DFT results

When p-type conduction in La3Si6N11 [P4bm, #100] is calculated with r2SCAN+SOC, the S at carrier concentration 1e+18 cm⁻³ and T = 600 K is 637 μV/K, the S at carrier concentration 1e+19 cm⁻³ and T = 600 K is 440 μV/K, the S at carrier concentration 1e+20 cm⁻³ and T = 600 K is 245 μV/K and the S at carrier concentration 1e+21 cm⁻³ and T = 600 K is 78 μV/K.